Calculated properties

Q: What does r2SCAN meta-GGA give for In2TiO3 (space group #62)?
A: The calculated smallest valence-to-conduction band gap at the same k-point is 1.393 eV.